Task: estimate the PBE+SOC result for AlInSb2 (space group P-4m2).
Answer: unit-cell volume 132.7 Å³ and number of atoms in the cell 4

Task: estimate the r²SCAN result for inverse perovskite AlSc3C.
Answer: unit-cell volume (5 atoms) 91.25 Å³ and volume per atom 18.25 Å³

Q: What does r²SCAN give for CuPdPtCr (space group F222)?
A: The unit-cell volume is 222.2 Å³ and the number of formula units Z is 4.

Q: What does GGA-PBEsol give for Bi3SnAsS7 (space group Cm)?
A: The unit-cell volume (24 atoms) is 572.3 Å³ and the volume per atom is 23.85 Å³.

Q: What does r²SCAN+rVV10 give for ZnNdCsTe3 (space group Cmcm)?
A: The unit-cell volume (24 atoms) is 889.7 Å³.

Q: What does HSE give for In2Au (space group I4/mcm)?
A: The unit-cell volume (Z = 4) is 267.2 Å³ and the volume per atom is 22.27 Å³.

Q: What does SOGGA11 give for Be2Si2As3P (space group Pm)?
A: The unit-cell volume is 146.3 Å³ and the number of formula units Z is 1.

Task: estimate the r²SCAN result for La3Sb2S (space group P-3m1).
Answer: unit-cell volume (Z = 1) 190.9 Å³